Calculated properties

- GaAlB2P4 in #6: MACE-MPA-0 (machine-learned potential) volume of the conventional unit cell (8 atoms) 127.4 Å³
- W12Pt2AgAl in #10: MACE-MPA-0 (machine-learned potential) cell volume 251.2 Å³, number of formula units Z 1
- TiNi4As2 in P42/mnm: PET-OMat-S (machine-learned potential) volume of the unit cell 180.8 Å³, number of atoms in the cell 14
- ZnAl2SnP4 in I-4: SCAN cell volume (16 atoms) 341.6 Å³, volume per atom 21.35 Å³
- Rb2Ge4O9 in #176: r2SCAN0 volume of the conventional unit cell 419.7 Å³, number of formula units Z 2, volume per atom 13.99 Å³
- BaZn2 in #15: GGA-PBEsol unit cell volume (Z = 4) 293.2 Å³
- LiMoO2 in #36: r2SCAN+U volume of the unit cell 177.3 Å³, number of formula units Z 4, volume per atom 11.08 Å³
- LuGa2AlS6 in #146: GGA-PBE cell volume (hexagonal axes, 30 atoms) 594.6 Å³
- Cs3Be2AsS2 in #12: HSEsol unit cell volume 920.0 Å³, number of formula units Z 4, volume per atom 28.75 Å³
- Sr2SnTiO6 in P4/mmm: GGA-PBE volume of the conventional unit cell (10 atoms) 132.3 Å³
- Mg4Ti3N4 in #164: r²SCAN unit cell volume 139.8 Å³, number of formula units Z 1
- Hf2MnCdC in #123: SevenNet-l3i5 (machine-learned potential) unit cell volume 80.93 Å³, number of formula units Z 1
- Ra3MgTa2O9 in #164: r²SCAN conventional cell volume (15 atoms) 214.3 Å³
- BaSr2Zn6 in #191: r²SCAN unit-cell volume 235.6 Å³, number of formula units Z 1
- AgInSe2 (silver indium selenide) in #1: MACE-MPA-0 (machine-learned potential) unit cell volume (16 atoms) 466.5 Å³
- NiAg2Mn2O6 in #148: PET-OMat-S (machine-learned potential) (remark: not the ground state) conventional cell volume (hexagonal axes, 33 atoms) 392.8 Å³, volume per atom 11.90 Å³
- MoTaS4 in #187: PBE+D3(BJ) volume of the unit cell 108.2 Å³, number of formula units Z 1
- CaZn2 in P6/mmm: LDA unit-cell volume (Z = 1) 59.61 Å³
- Sn3Si2 in #160: PET-OMAD-S (machine-learned potential) volume of the conventional unit cell (hexagonal axes) 850.4 Å³, number of atoms in the cell 30
- HfZrO4 (HZO) in #7: GGA-PBE unit cell volume (12 atoms) 137.2 Å³
- In3GaSe2S4 in #1: GGA-PBE unit-cell volume 231.2 Å³, number of atoms in the cell 10
- AgAl3 in Cmmm: EAM (force field) unit cell volume 133.2 Å³, number of atoms in the cell 8
- AuIn2Sb2 in #15: GGA-PBEsol unit cell volume (20 atoms) 489.2 Å³, volume per atom 24.46 Å³
- CdIn2SiO6 in #187: r²SCAN cell volume V (Z = 1) 126.8 Å³